GaNb3(PO4)6 (space group R3) | DFT-r2SCAN | r2SCAN Eg w/o SOC 3.49 eV
Na3BaSr2Sb2As (space group Amm2) | DFT-r2SCAN | r2SCAN Eg w/o SOC 1.42 eV
K5CuSb2 (space group R-3m) | DFT-r2SCAN | r2SCAN Eg w/o SOC 1.37 eV
FrAlPo2 (space group C2/c) | DFT-r2SCAN | r2SCAN Eg w/o SOC 1.97 eV
Hg3As2Br2 (space group P-1) | DFT-r2SCAN | r2SCAN Eg w/o SOC 1.04 eV
NaMgTeI (space group P3m1) | DFT-r2SCAN | r2SCAN Eg w/o SOC 3.34 eV
CsRbGeO3 (space group C2/m) | DFT-r2SCAN | r2SCAN Eg w/o SOC 4.06 eV
calcium hafnate (space group Imma) | DFT-r2SCAN | r2SCAN Eg w/o SOC 4.60 eV
Cs2TlIrF6 (space group Fm-3m) | DFT-r2SCAN | r2SCAN Eg w/o SOC 2.69 eV
BeAl2S4 (space group I-42m) | DFT-r2SCAN | r2SCAN Eg w/o SOC 3.44 eV
Mg3SnCl8 (space group R-3m) | DFT-r2SCAN | r2SCAN Eg w/o SOC 3.41 eV
LiBiGe2O6 (space group C2/c) | DFT-r2SCAN | r2SCAN Eg w/o SOC 3.31 eV
KAgCr2O7 (space group Pnma) | DFT-r2SCAN | r2SCAN Eg w/o SOC 1.58 eV
YScS3 (space group Pnma) | DFT-r2SCAN | r2SCAN Eg w/o SOC 0.62 eV
Y2SnF8 (space group C2/m) | DFT-r2SCAN | r2SCAN Eg w/o SOC 4.28 eV
C11H8Cl2N2OS (space group P-1) | DFT-r2SCAN | r2SCAN Eg w/o SOC 3.67 eV
Rb2CuBrF6 (space group I4/mmm) | DFT-r2SCAN | r2SCAN Eg w/o SOC 1.05 eV
Rb2Zn2Se2S (space group C2/m) | DFT-r2SCAN | r2SCAN Eg w/o SOC 2.26 eV
ammonium fluoride-III | DFT-r2SCAN | r2SCAN Eg w/o SOC 7.51 eV
Rb2PtI4Br2 (space group I4/mmm) | DFT-r2SCAN | r2SCAN Eg w/o SOC 0.48 eV
La2NH3 (space group C2/m) | DFT-r2SCAN | r2SCAN Eg w/o SOC 1.83 eV
RaZn2As2 (space group I4/mmm) | DFT-r2SCAN | r2SCAN Eg w/o SOC 0.16 eV
CsKTl2F4 (space group P2/m) | DFT-r2SCAN | r2SCAN Eg w/o SOC 3.35 eV